- Pnnm CuSe₂(010) on P4/nmm LaCuOSe(100): r²SCAN+rVV10 (remark: this method failed a lab check: work of separation) work of separation 0.61 J/m^2
- CaAu₂F₁₂ [C2]: r²SCAN+rVV10 elastic constant C46 -3.1 GPa
- HfTiZn [P4/mmm]: DFT-r2SCAN interband imaginary permittivity ε″ at 3 eV 13, interband imaginary permittivity ε″ at 5 eV 7.7
- In7Te [Fm-3m]: DFT-r2SCAN calculated VBM–CBM gap 0.00 eV
- C₉H₁₄EuN₃O₁₀S₃ [P-1]: r²SCAN+rVV10 saturation magnetization 0.17 T
- Ga–Ge–Si–O glass (19 at.% Ga, 10.2 at.% Ge, 7.3 at.% Si and 63.5 at.% O): r²SCAN+rVV10 (remark: a learned potential made the glass) minimum thermal conductivity at 300 K (Cahill-Pohl model) 0.88 W m⁻¹ K⁻¹, Cahill-Pohl minimum thermal conductivity at high temperature 0.97 W m⁻¹ K⁻¹, v_L 4.66 km s⁻¹, v_T 2.61 km s⁻¹
- GeAs [P-6m2]: vdW-DF-cx barrier height for layer gliding 2.13 meV Å⁻², energy barrier for interlayer sliding at the more resistant gap if two exist 2.13 meV Å⁻²
- Na6MgAl4CrO12 [Pc]: r²SCAN+U crystallographic density D_x 2.81 g/cm³, ΔE vs. competing phases 73 meV per atom
- CaLaCu2Ge4 [Amm2]: DFT-r2SCAN ħω_p (intraband, unscreened) 4.05 eV, minimum unscreened ħω_p over polarizations 2.80 eV, ħω of the lowest plasmon 14.40 eV, solar absorptance at zero transmittance 43 %, visible light transmittance of a 10 nm film 28 %, spectral extent of optical hyperbolicity 0.00 eV
- (0 0 1) LiZrSe₂ surface [I4₁/amd]: DFT-r2SCAN vacuum work function 3.73 eV
- Au₄CuGaAs [P4/mmm]: HISS+SOC (remark: doubtful: it relaxed to a cell whose proportions differ from the given one's by over 8%) near-Fermi-level density of states (DOS, window half-width ≈ 0.2 eV) 0.257 states/eV per atom
- SiC:H glass (6 at.% Si, 78 at.% C and 16 at.% H, 2.163 g/cc): r²SCAN+rVV10 (remark: a learned potential made the glass) minimum thermal conductivity at 300 K (Cahill-Pohl model) 1.8 W m⁻¹ K⁻¹, Cahill-Pohl minimum thermal conductivity at high temperature 3.1 W m⁻¹ K⁻¹, v_L 10.7 km s⁻¹, v_T 6.30 km s⁻¹
- Nb2V4W5 [P-1]: DFT-r2SCAN plasma energy 5.36 eV, root mean square (RMS) electron velocity on the Fermi surface 4.39 ×10⁵ m/s, λ × ρ_0 8.55 ×10⁻¹⁶ Ω m², lowest plasma frequency ω_p 4.89 eV, ħω_p (max) 5.79 eV, ρλ product along the best axis 7.06 ×10⁻¹⁶ Ω m²
- CsSiS₃ [P-1], under uniaxial strain of +0.75% in the [100] direction: DFT-r2SCAN longest S–neighbour distance in the first coordination sphere 2.412 angstrom, average transverse strain -0.252 %
- ordered Ba₀.₅Sr₀.₅AgP [P-3m1], -1.2% biaxial strain parallel to (0001): PBEsol+SOC energy relative to the unstrained structure 3.190 meV per atom, avg. in-plane stress (+ = tension) -1.793 GPa
- FeCu₄Zn₅ [P4/mmm]: DFT-r2SCAN elastic constant C11 206 GPa, elastic constant C12 71.8 GPa, elastic constant C13 125 GPa, elastic constant C33 154 GPa, elastic constant C44 93.8 GPa, elastic constant C66 36.0 GPa